r²SCAN gives HgSc(CO3)2 (No. 2) a volume of 12 Å³/atom.

r²SCAN gives Cr2Rh6Pt (No. 12) a Cr 3d PDOS at E_F (states/eV/Cr atom) of 0.94, a Rh 4d PDOS at E_F (states/eV/Rh atom) of 1.02 and a Pt 5d PDOS at E_F (states/eV/Pt atom) of 0.84.